Calculated properties

With r²SCAN on a learned potential's paths, we obtain for migration of the boron vacancy in Al3Ru4B2 (No. 123) (path: the easiest that leads in all three directions) a migration barrier in all three directions of 3.93 eV.